DFT results

We ran r2SCAN+rVV10 on SnS₂O₆F₂ [P2₁/c] and found that its isochoric heat capacity (50 K) is 62 J/(mol K), its isochoric heat capacity (100 K) is 103 J/(mol K), its isochoric heat capacity (200 K) is 152 J/(mol K), its isochoric heat capacity (298 K) is 185 J/(mol K), its isochoric heat capacity (600 K) is 236 J/(mol K) and its isochoric heat capacity (1000 K) is 258 J/(mol K).
When Hf₂SiAs₃ [P4̄m2] is calculated with r²SCAN, the energy above hull is 11 meV/atom, the cohesive energy is 5.13 eV/atom, the states at Fermi level is 0.27 per eV per atom, the unenhanced Sommerfeld coefficient is 3.78 mJ/(mol K²), the density is 9.33 g/cm³ and the formation energy with spin-orbit coupling is -0.797 eV/atom.
When MnNb₂Zr [P4/mmm] is calculated with PBEsol+DMFT, the electronic heat capacity coefficient γ is 11.780 mJ/(mol K²).
We ran r²SCAN on ZnRa₂PoO₆ [Fm3̄m] and found that its energy above hull is 0.0 meV/atom, its cohesive energy is 4.27 eV/atom, its states at Fermi level is 0.03 per eV per atom, its unenhanced Sommerfeld coefficient is 0.8 mJ/(mol K²), its density is 9.14 g/cm³ and its formation energy with spin-orbit coupling is -1.835 eV/atom.
When La2In3 [Fdd2] is calculated with r²SCAN, the energy above hull is 26 meV/atom, the cohesive energy is 3.67 eV/atom, the states at Fermi level is 0.85 per eV per atom, the unenhanced Sommerfeld coefficient is 10.05 mJ/(mol K²) and the density is 6.92 g/cm³.
When TiNbCoSi2 [I-4m2] (at 5 GPa) is calculated with PBEsol+DMFT, the electronic heat capacity coefficient γ is 34.265 mJ/(mol K²).
We ran PBEsol+DMFT on ordered CoAlSi₀.₅Ge₀.₅ [P4/nmm] ((2,2) superlattice) and found that its electronic heat capacity coefficient γ is 4.659 mJ/(mol K²).
We ran r²SCAN on non-crystalline W₀.₅₂B₀.₄Hf₀.₀₈ (remark: a learned potential made the glass) and found that its states at Fermi level is 0.39 per eV per atom and its bare Sommerfeld coefficient is 1.12 ×10⁻⁴ k_B/K per atom.
When Pd₂Ni₃Fe₃ [Pmmm] is calculated with r²SCAN, the energy above hull is 39 meV/atom, the cohesive energy is 4.61 eV/atom, the states at Fermi level is 0.55 per eV per atom, the unenhanced Sommerfeld coefficient is 10.32 mJ/(mol K²) and the density is 9.39 g/cm³.
When Au₂Pd₈Cr [C2/m] is calculated with r²SCAN, the energy above hull is 9 meV/atom, the cohesive energy is 4.02 eV/atom, the states at Fermi level is 1.10 per eV per atom, the unenhanced Sommerfeld coefficient is 28.6 mJ/(mol K²), the density is 12.8 g/cm³ and the formation energy with spin-orbit coupling is -0.099 eV/atom.
We ran r²SCAN on ZnInPS [R3m] and found that its isochoric heat capacity (50 K) is 28.0 J/(mol K), its isochoric heat capacity (100 K) is 54.8 J/(mol K), its isochoric heat capacity (200 K) is 81.6 J/(mol K), its isochoric heat capacity (298 K) is 90.4 J/(mol K), its isochoric heat capacity (600 K) is 97.2 J/(mol K) and its isochoric heat capacity (1000 K) is 98.8 J/(mol K).
We ran r²SCAN on IrMo₂B₂ [Immm] and found that its energy above hull is 49 meV/atom, its cohesive energy is 6.58 eV/atom, its states at Fermi level is 0.45 per eV per atom, its unenhanced Sommerfeld coefficient is 5.25 mJ/(mol K²), its density is 11.95 g/cm³ and its formation energy with spin-orbit coupling is -0.419 eV/atom.
When Pd₃LaS₄ [Pm3̄n] is calculated with r²SCAN, the vibrational entropy (50 K) is 28.0 J/(mol K), the vibrational entropy (100 K) is 84.8 J/(mol K), the vibrational entropy (200 K) is 181.6 J/(mol K), the vibrational entropy (298 K) is 251.2 J/(mol K), the vibrational entropy (600 K) is 384.0 J/(mol K) and the vibrational entropy (1000 K) is 484.8 J/(mol K).
When ZrEuS₃ [Pnma] is calculated with r²SCAN, the vibrational entropy (50 K) is 20.0 J/(mol K), the vibrational entropy (100 K) is 58.0 J/(mol K), the vibrational entropy (200 K) is 121.5 J/(mol K), the vibrational entropy (298 K) is 166.0 J/(mol K), the vibrational entropy (600 K) is 249.5 J/(mol K) and the vibrational entropy (1000 K) is 312.5 J/(mol K).
We ran r²SCAN on rutile ZnF₂ [P4₂/mnm] and found that its vibrational entropy (50 K) is 4.8 J/(mol K), its vibrational entropy (100 K) is 19.5 J/(mol K), its vibrational entropy (200 K) is 50.4 J/(mol K), its vibrational entropy (298 K) is 74.4 J/(mol K), its vibrational entropy (600 K) is 123.0 J/(mol K) and its vibrational entropy (1000 K) is 160.2 J/(mol K). As measured, it has a standard entropy of 73.68 J/(mol K) (298 K).
We ran r²SCAN on CsN₂H₅ [Pnma] and found that its isochoric heat capacity (50 K) is 35.2 J/(mol K), its isochoric heat capacity (100 K) is 60.8 J/(mol K), its isochoric heat capacity (200 K) is 89.6 J/(mol K), its isochoric heat capacity (298 K) is 105.6 J/(mol K), its isochoric heat capacity (600 K) is 131.2 J/(mol K) and its isochoric heat capacity (1000 K) is 152.8 J/(mol K).